crystal  symmetry  method  net magnetization [μ_B/atom]
La4AlSi  R3m  r2SCAN  0.00